First-principles data

When GeSe (orthorhombic distorted rocksalt, Pnma) is measured, the band gap is 1.1 eV. We ran HSE06 on cubic germanium selenide and found that its calculated band-gap energy is 0.15 eV.